Simulation summary

crystal, space group, theory, remark, result
Cs2CuPuI6, C2/m, r2SCAN+rVV10, -, unit cell volume (Z = 2) 840.6 Å³
HgPb3F8, Pm-3m, DFT (LDA), -, unit cell volume (Z = 1) 186.0 Å³
Ta2NbN3, Ima2, DFT (PBEsol), -, unit cell volume 269.6 Å³; number of formula units Z 4; volume per atom 11.23 Å³
CaMg2, Fd-3m, DFT (r2SCAN), -, unit cell volume (Z = 8) 679.4 Å³
GaSe (gallium monoselenide), I4/mmm, r2SCAN+rVV10, -, unit cell volume (Z = 4) 161.2 Å³
RbHgZnF6, P4_2/mmc, DFT (r2SCAN), -, unit cell volume 292.1 Å³; number of atoms in the cell 18
ScIr3B2, P6/mmm, MACE-MPA-0 (machine-learned potential), -, unit cell volume (6 atoms) 77.60 Å³; volume per atom 12.93 Å³
CdHgTe2, I-42d, PBEsol+D3(BJ), -, unit cell volume 542.9 Å³; number of formula units Z 4
GdLuCu2Ge2, P3m1, DFT (r2SCAN), -, unit cell volume (Z = 1) 111.2 Å³; volume per atom 18.53 Å³
Au2SiSe3, Cmc2_1, PET-OMAD-S (machine-learned potential), -, unit cell volume (Z = 4) 593.7 Å³
Al7P3As4, C2, DFT (PBE), -, unit cell volume 625.4 Å³; number of formula units Z 2
PbSn3S4, Cmmm, PET-OMat-S (machine-learned potential), -, unit cell volume 408.1 Å³; number of atoms in the cell 16
Cu2SiSTe2, I4mm, PET-OMat-S (machine-learned potential), -, unit cell volume 254.1 Å³; number of atoms in the cell 12
rhombohedral germanium(II) selenide, R3m, PET-OMat-S (machine-learned potential), -, "unit cell volume (hexagonal axes, Z = 3) 143.5 Å³"
ZrIrZn, Pnma, DFT (r2SCAN), -, unit cell volume 204.7 Å³; number of formula units Z 4; volume per atom 17.06 Å³
Si5C3Ge2, I-4m2, PET-OMAD-S (machine-learned potential), -, unit cell volume (20 atoms) 277.2 Å³
HgZn4S3Se2, R3m, DFT (PBEsol), -, unit cell volume (hexagonal axes) 646.0 Å³; number of formula units Z 3; volume per atom 21.53 Å³
Sc4GaTe3, P2/c, DFT (r2SCAN), -, unit cell volume (16 atoms) 394.9 Å³
SrAu2F8, I-4, DFT (r2SCAN), -, unit cell volume (44 atoms) 667.9 Å³; volume per atom 15.18 Å³
CsRbCd2Sb2, P4mm, hybrid DFT (HSE06), -, unit cell volume 217.1 Å³; number of formula units Z 1
Ni3O8, R-3, hybrid DFT (HSE06), not the ground state, unit cell volume (hexagonal axes) 321.2 Å³; number of atoms in the cell 33; volume per atom 9.732 Å³
Cu5ZnAl3, P-62m, DFT (PBE), -, unit cell volume 119.1 Å³; number of formula units Z 1
SrBe8Cd7Sn16P32, P-4, r2SCANh, -, unit cell volume (Z = 1) 1454 Å³; volume per atom 22.72 Å³
Sn2TaSe4Te2, P3m1, rev-vdW-DF2, -, unit cell volume 237.0 Å³; number of atoms in the cell 9
La2NCl3, Ibam, hybrid DFT (HSE06), -, unit cell volume 594.5 Å³; number of atoms in the cell 24
LiGeP, P3m1, rev-vdW-DF2, -, unit cell volume 57.00 Å³; number of formula units Z 1
Pt5SnSb, P4/mmm, DFT (PBEsol), -, unit cell volume 121.4 Å³; number of formula units Z 1
Ti6PdSb, Pm-3, r2SCAN-L, -, unit cell volume (Z = 1) 134.8 Å³; volume per atom 16.85 Å³
Nb2Se3, P2_1/m, HISS, -, unit cell volume (Z = 2) 200.8 Å³
LaTaO4, Pmn21, DFT (r2SCAN), -, unit cell volume (12 atoms) 291.9 Å³; volume per atom 24.32 Å³
NiAl (nickel monoaluminide), Imma, DFT (r2SCAN), doubtful: it relaxed to a cell whose proportions differ from the given one's by over 8%, unit cell volume 95.00 Å³; number of atoms in the cell 8
Nb4GeC2, Cmcm, DFT (r2SCAN), -, unit cell volume 389.8 Å³; number of atoms in the cell 28